Simulation summary

According to r²SCAN, Be3Se4Zn in I-42m, tetragonal has an optical dielectric constant calculated with r2SCAN of 5.79.
At the r²SCAN level, AlO6SbSi in P42nm, tetragonal shows an optical dielectric constant calculated with r2SCAN of 3.57.
At the r²SCAN level, O5Ra2Y2 in Pbam, orthorhombic shows an optical dielectric constant calculated with r2SCAN of 3.92.
According to r²SCAN, OSTh in P4/nmm, tetragonal has an optical dielectric constant calculated with r2SCAN of 6.69.